* Mg4Ag3In (P4/mmm): DFT-r2SCAN width of hyperbolic range 0.00 eV, mean interband ε2 from 800 to 2500 nm 40